Task: estimate the r2SCAN with HSE06's shift result for HfO2–Sc2O3–SiO2 glass (90.6 mol% HfO2, 4.2 mol% Sc2O3, 5.2 mol% SiO2) (remark: a learned potential made the glass).
Answer: calculated Tauc gap 5.454 eV and refractive index at 633 nm 2.075

Task: estimate the HSE06 result for CuFeRh4O8 (F-43m, cubic).
Answer: net magnetic moment 0.36 μB per atom

Task: estimate the RPA@r2SCAN result for NbRhAu (I4mm).
Answer: formation energy -0.33 eV per atom

Task: estimate the r2SCAN result for Sc3RhS6 (R-3, rhombohedral).
Answer: elastic constant (C15) -1.8 GPa

Task: estimate the r2SCAN+rVV10 result for TlBr (thallium(I) bromide) (Cmcm, orthorhombic).
Answer: mean on site force constant (Tl) 27 N/m and mean on site force constant (Br) 29 N/m

Task: estimate the r2SCAN result for MgPdPt2O6 (Cmmm, orthorhombic).
Answer: vibrational free energy (50 K) 75 meV/atom, vibrational free energy (100 K) 74 meV/atom, vibrational free energy (200 K) 66 meV/atom, vibrational free energy (298 K) 52 meV/atom, vibrational free energy (600 K) -24 meV/atom and vibrational free energy (1000 K) -181 meV/atom

Task: estimate the r2SCAN+rVV10 shifted to the HSE06 gap result for C24H28N4O14 (P1, triclinic).
Answer: calculated onset above band gap 0.12 eV, onset of direct absorption at 10 per μm 4.49 eV, direct absorption at 589 nm 0.00 per μm and efficiency of an ideal solar cell 0.5 μm thick by direct absorption 3.8 %

Q: What does r2SCAN give for Lu4FeZn3 (P4/mmm, tetragonal)?
A: The density of states within about 0.2 eV of the Fermi level is 0.610 states/eV per atom, the shear modulus (Hill average) is 46.26 GPa, the Young's modulus (Hill average) is 116.6 GPa, the elastic constant C11 is 133.0 GPa, the elastic constant C12 is 47.60 GPa and the elastic constant C13 is 63.31 GPa.

Q: What does PBEsol give for Ba2Pd3O5 (Cmmm, orthorhombic) (at 15 GPa)?
A: The volume is 13.6 Å³ per atom.

Task: estimate the r2SCAN result for La4GaCBi (Cmcm, orthorhombic).
Answer: field gradient Vzz (Bi) -19.4 ×10²¹ V/m², field gradient's asymmetry (Bi) 0.62, quadrupole coupling size (Bi) 198 MHz and highest NQR line (Bi) 31.9 MHz

Q: What does r2SCAN give for Ga6AlP6As (R3m, rhombohedral)?
A: The formation energy is -0.54 eV per atom.

Q: What does r2SCAN give for Ti4IrC2 (Cmcm, orthorhombic)?
A: The mean interband ε2 from 800 to 2500 nm is 44.

Q: What does HSE06 give for Pb2MnReO6 (I4mm, tetragonal)?
A: The calculated least direct gap is 1.96 eV.

Task: estimate the r2SCAN with HSE06 band edges result for a substitutional Y dopant in c-silicon (in the growth that favours it most).
Answer: formation energy with Fermi level at valence band top (charge 0) 4.09 eV and formation energy with Fermi level at valence band top (charge -1) 4.85 eV

Q: What does r2SCAN give for Hf3GeO8 (I-42m, tetragonal)?
A: The hole mass (in the ab plane) is 2.6 m_e and the hole mass (along c) is 2.8 m_e.

Q: What does r2SCAN give for Heusler MgNi2Sb?
A: The permittivity at 633 nm (ε1) is 13 and the permittivity at 633 nm (ε2) is 28.

Task: estimate the LDA result for niobium gallium carbide MAX phase (P6_3/mmc, hexagonal).
Answer: density of states within about 0.4 eV of the Fermi level 0.414 states/eV per atom

Task: estimate the BEEF-vdW result for a (11-20)-oriented surface of Ti2NbAl3 (P-3m1, trigonal) (9.0 Å film).
Answer: density of states within about 0.2 eV of the Fermi level 0.890 states/eV per atom

Q: What does PBEsol give for SrPd3Au2 (P6/mmm, hexagonal) (remark: doubtful: two programs disagree under PBEsol)?
A: The refractive index at 193 nm is 1.160.

Q: What does r2SCAN+U+rVV10 give for Mo3SeCl7 (Cm, monoclinic)?
A: The mean electron effective mass is 11.00 electron masses.

Task: estimate the r2SCAN result for CaPdAgAu (I-4m2, tetragonal).
Answer: mean Bader basin volume (Ca) 11.9 Å³, mean Bader basin volume (Pd) 20.4 Å³, mean Bader basin volume (Ag) 19.2 Å³ and mean Bader basin volume (Au) 23.4 Å³

Q: What does DD-RSH-CAM give for Sc-site Zn in ScI3 (scandium iodide) (R-3, rhombohedral) (remark: further charges may be stable)?
A: The transition level above valence band (0/-1) is 0.81 eV and the transition level below conduction band (0/-1) is 3.17 eV.

Task: estimate the r2SCAN+U result for MgZn2MnO4 (I-42m).
Answer: bulk modulus 135 GPa

Q: What does r2SCAN+rVV10 give for the Fe2B(101)/Zr(10-10) interface?
A: The work of separation is 4.28 J/m², the shortest distance across is 2.40 Å and the contact potential is 0.378 eV.